DFT results

Formula  Space group  Functional  States at the Fermi level [per eV per atom]
Eu2O2Te  I4/mmm, #139  r2SCAN meta-GGA  1.03
lanthanum rhodium antimonide La3RhSb  Pnma, #62  r²SCAN+rVV10  0.81
Ba2Mg3In4  Cmce  r2SCAN meta-GGA  0.52
Zr4Co3Rh intermetallic  Pm, #6  r2SCAN meta-GGA  0.54
Yb3Ni7B2  P63/mmc  r2SCAN meta-GGA  1.20
CrSiPO  P4/nmm, #129  r2SCAN meta-GGA  0.17
manganese nickel germanide MnNi15Ge4  P4/mmm, #123  r2SCAN meta-GGA  0.56
barium phosphide Ba3P  R-3m, #166  r²SCAN+rVV10  0.18
HfIr2Al3  Pmc21  r2SCAN meta-GGA  0.32
Mg3Ni4Sn2 intermetallic  P-3m1, #164  r2SCAN meta-GGA  0.42
La6RhPd3 intermetallic  P21/c, #14  r2SCAN meta-GGA  0.87
CdBi2 intermetallic  I4122, #98  r²SCAN+rVV10  0.075
scandium titanium arsenide ScTiAs  P4/nmm, #129  r2SCAN meta-GGA  0.77
strontium lanthanum nitride SrLa5N6  C2/m, #12  r2SCAN meta-GGA  0.77
palladium tin germanide Pd2SnGe  Pmn21, #31  r2SCAN meta-GGA  0.25
BiLa6Sb3As2  C2/m, #12  r²SCAN+rVV10  0.068
V2W7 intermetallic  P-3m1, #164  r2SCAN meta-GGA  0.38
La3P2S  P-3m1  r²SCAN+rVV10  0.28
MnIrZn4 intermetallic  Cmcm, #63  r2SCAN meta-GGA  0.23
copper iron chromium selenide CuFeCrSe4  P4122, #91  r2SCAN meta-GGA  0.21
YbIrSn intermetallic  P-62m, #189  r2SCAN meta-GGA  0.93
YAgIn intermetallic  P-62m, #189  r2SCAN meta-GGA  0.39
FeRh5Zn2B2  P4/mbm  r2SCAN meta-GGA  0.26
Sc5Ru2 intermetallic  C2/c, #15  r2SCAN meta-GGA  0.83